{"formula": "TlLa3Hf5Se3S10", "sg": "No. 12", "xc": "r²SCAN", "conventional cell volume [Å³]": 2160, "number of formula units Z": 4}
{"formula": "NiCoGa2", "sg": "No. 123", "xc": "r²SCAN", "cell volume (Z = 1) [Å³]": 46.98, "volume per atom [Å³]": 11.74}
{"formula": "Cs2Pb2Br5I", "sg": "No. 65", "xc": "PET-OMat-S (machine-learned potential)", "volume of the conventional unit cell [Å³]": 898.6, "number of formula units Z": 2, "volume per atom [Å³]": 44.93}
{"formula": "PtC2O4N3H8Cl2", "sg": "No. 2", "xc": "r²SCAN+rVV10", "volume of the conventional unit cell [Å³]": 823.2, "number of formula units Z": 4, "volume per atom [Å³]": 10.29}
{"formula": "Hf5Te4", "sg": "No. 87", "xc": "PBEsol", "cell volume [Å³]": 419.9, "number of atoms in the cell": 18, "volume per atom [Å³]": 23.33}
{"formula": "In2GaAlSe6", "sg": "No. 146", "xc": "SevenNet-l3i5 (machine-learned potential)", "volume of the unit cell (hexagonal axes) [Å³]": 726.5, "number of formula units Z": 3, "volume per atom [Å³]": 24.22}
{"formula": "Z-phase NbCrN", "xc": "OFR2", "unit cell volume [Å³]": 65.75, "number of formula units Z": 2, "volume per atom [Å³]": 10.96}
{"formula": "Li2Pb2US6", "sg": "C2/m", "xc": "r²SCAN+rVV10", "cell volume V (22 atoms) [Å³]": 532.8}